orthorhombic Ca4PtSn3 (space group Pmm2) was studied in DFT (r2SCAN), where its DOS at the Fermi level equals 0.56 per eV per atom.
triclinic RbH2TeCl8 (space group P-1) was studied in r²SCAN+rVV10, where its rubidium electric field gradient (Vzz) equals -4.63 ×10²¹ V/m², its EFG asymmetry parameter η at the Rb site equals 0.75, its magnitude of e²qQ/h at the Rb site equals 15.0 MHz, its highest zero-field quadrupole resonance frequency of the Rb nuclei equals 8.14 MHz, its hydrogen electric field gradient (Vzz) equals 2.22 ×10²¹ V/m² and its EFG asymmetry parameter η at the H site equals 0.02.
Within DFT (r2SCAN), wurtzite AlN (space group P6_3mc) (at a temperature of 300 K) is found to have a median free path ℓ of the phonons that carry heat of 270 nm, a median vg of heat-carrying phonons of 6.1 km/s and a median phonon scattering time for heat-carrying modes of 38 ps.
Within DFT (r2SCAN), hexagonal K2GeF6 (space group P6_3mc) is found to have a static dielectric constant κ of 5.9.
Within DFT (r2SCAN), orthorhombic ScTaP (space group Pnma) is found to have a DOS at the Fermi level of 0.39 per eV per atom.
ScIrAl2 (space group Cmcm) was studied in DFT (r2SCAN), where its shear modulus G equals 51.9 GPa, its elastic modulus (E) equals 136 GPa, its Poisson's ratio equals 0.31, its density equals 7.02 g/cm3, its K equals 121 GPa and its universal elastic anisotropy index equals 0.90.
Within r²SCAN+rVV10, monoclinic Rb3Sb2Br9 (space group P2_1/c) is found to have an E above hull of 0.0 meV atom⁻¹, a cohesive energy of 2.82 eV/atom, a density of 4.08 g/cm3 and a formation energy E_f calculated with spin–orbit coupling (SOC) of -1.282 eV/atom.
tetragonal Zn2OS (space group I-42d) was studied in DFT (LDA), where its direction-averaged hole mass mh (harmonic mean) equals 0.447 m0, its shear modulus (VRH average) equals 39.15 GPa, its Hill Young's modulus EH equals 105.7 GPa, its C11 equals 143.1 GPa, its C12 equals 100.7 GPa and its C13 equals 103.8 GPa.
the orthorhombic Cu3Sn (001)/rhombohedral AlF3 (11-20) interface was studied in r²SCAN+rVV10, where its minimum atom–atom distance between film and substrate equals 2.68 Å and its interface dipole equals -0.12 eV.
MnHfF6 (space group R-3) was studied in r²SCAN+U, where its E_f equals -3.67 eV/atom.
Within r²SCAN+rVV10, the (001) surface of CrH16C8O2Br2 (space group P-1) (ending in half a plane of H over half a plane of H and C) is found to have a magnetic moment within the atomic spheres of the uppermost Cr atoms of 3.13 μB.
the HfO2 (110) (Pca2_1)/orthorhombic Gd3NbO7 (100) interface was studied in r²SCAN+rVV10, where its W_sep equals 2.58 J/m^2, its minimum atom–atom distance between film and substrate equals 1.92 Å and its interface dipole equals 1.59 eV.
cubic ZrTaV4 (space group F-43m) was studied in DFT (r2SCAN), where its E_f equals 0.01 eV/atom.
the orthorhombic Y4GeO8(110) surface (space group Pnma) (terminated by YO over O) was studied in DFT (r2SCAN), where its ESS − EV (filled surface states) equals 0.38 eV, its energy separation of unfilled surface states below the conduction-band bottom equals 1.68 eV and its mean of the two principal surface stresses (tension positive) equals 0.0 N/m.
Within anisotropic Eliashberg theory in r²SCAN, monoclinic AgCd5 (space group Cm) is found to have a Tc (anisotropic Eliashberg, r2SCAN, any SOC correction included) of 0.0 K.
monoclinic Ba2CaCuNi2F14 (space group Cc) was studied in r²SCAN+U, where its magnetic moment on the copper atom equals -1.14 μB.